Simulation summary

GeNb2Te4 in P21/c, Ge vacancy, in the growth that favours it most | r²SCAN+rVV10 with HSE06 band edges (remark: further charges may be stable) | formation energy with Fermi level at valence band top (charge -1) 1.15 eV | formation energy with Fermi level at valence band top (charge -2) 1.41 eV
Hf2IrSi2 in Immm | r2SCAN | interband ε2 (3 eV) 12 | interband ε2 (5 eV) 10
FeCo4Ni7 in P-1 | phonons alone in PBEsol, with the spins held in order, at 300 K | phonon-limited mean free path of electrons at 300 K 69.3 nm | phonon-limited resistivity at 300 K 2.20 μΩ cm
PdGeS3 in C2/m, S vacancy defect, Wyckoff position 4i (0.42, 0, 0.71) | r²SCAN+rVV10 with HSE06 band edges | zero phonon line (hole capture at charge -1) 1.73 eV | relaxation energy (hole capture at charge -1) 0.29 eV | mean phonon energy (hole capture at charge -1) 31 meV | lower bound on the Huang Rhys factor (hole capture at charge -1) 9.1 | classical barrier to nonradiative capture (hole capture at charge -1) 1.83 eV | emission peak if radiative (hole capture at charge -1) 1.45 eV
Ti3Al in P6_3/mmc | r2SCAN | nearest neighbours (Ti–Ti) 2.81 Å | nearest neighbours (Ti–Al) 2.83 Å
CaCu2Al in P6_3/mmc | HSE06 | density of states within about 0.2 eV of the Fermi level 0.376 states/eV per atom
La2Au3Ga4Ge in P-4m2 | r2SCAN | permittivity at 633 nm (ε1) -2.6 | permittivity at 633 nm (ε2) 20
(110) MgHgZn2Se4 surface in I-42m, MgHgSe2-terminated, with Zn2Se2 beneath, from the bulk band edges | r²SCAN+rVV10 | surface ionization energy 5.9 eV